First-principles data

When CuSe2O5 [C2/c, No. 15] is calculated with DFT-PBE, the cell volume V (32 atoms) is 517.4 Å³ and the volume per atom is 16.17 Å³.

When Zr3TaC4 [Pm-3m, No. 221] is calculated with DFT-PBEsol, the conventional cell volume is 97.53 Å³ and the number of atoms in the cell is 8.

When Se [C2/m, No. 12] is calculated with r²SCAN+rVV10, the unit cell volume (4 atoms) is 109.3 Å³.

When TiFeBa3N4 [C2/c, No. 15] is calculated with DFT-r2SCAN, the volume of the unit cell (72 atoms) is 1421 Å³.